rhombohedral O7 P1 V3 (R3m) / r2SCAN+U (remark: has imaginary modes; without LO-TO splitting) / highest phonon wavenumber at q = 0 (without LO–TO splitting): 1090 1/cm